According to LAK, TiTaW$_2$ (P$\bar{3}$m1, no. 164) has a conventional cell volume of 204.2 Å³ and a number of formula units Z of 3.
According to SevenNet-0 (machine-learned potential), Y$_{10}$ZnIn (I4/mmm, no. 139) has a conventional cell volume (24 atoms) of 727.4 Å³.
According to PET-OMat-S (machine-learned potential), InAlP2 (P3m1) has a conventional cell volume of 94.00 Å³ and a number of formula units Z of 1.
According to LAK, GeSiO$_4$ (I$\bar{4}$, no. 82) has a conventional cell volume of 184.9 Å³ and a number of formula units Z of 2.